Simulation summary

At the GGA-PBEsol level, Ba₂CoZnN in P4/mmm, no. 123 shows a volume of 22.7 Å³ per atom.